Calculations on a dilute S dopant in Zr<sub>5</sub>BN<sub>4</sub> (space group #87) with r2SCAN yield a heat of solution of sulfur on the nitrogen sublattice of -1.75 eV, a heat of solution of sulfur on the nitrogen sublattice at the solubility limit of 1.66 eV and a volume change per S atom substituting for N of 11.3 Å3.